Simulation summary

Q: What does r²SCAN+rVV10, against HSE06's band edges give for P on S's site in PbGeS3 (P21/c)?
A: The defect's deepest level, from the nearer band edge is 0.86 eV, the defect's donor level, below the conduction-band bottom is 2.70 eV and the dopant's acceptor level above the valence-band top is 0.86 eV.

Q: What does r²SCAN+rVV10, against HSE06's band edges give for an As-on-Se substitution in GeRb₂Se₃ (C2/m, monoclinic)?
A: The defect's deepest level, from the nearer band edge is 1.03 eV, the defect's donor level, below the conduction-band bottom is 1.51 eV and the dopant's acceptor level above the valence-band top is 1.41 eV.

Q: What does r²SCAN, against HSE06's band edges give for a Pb-on-Bi substitution in Bi₂ClO₄Tb (P4/mmm, tetragonal) (remark: 4f levels left out)?
A: The defect's deepest level, from the nearer band edge is 0.82 eV and the dopant acceptor level above the valence-band top is 0.82 eV.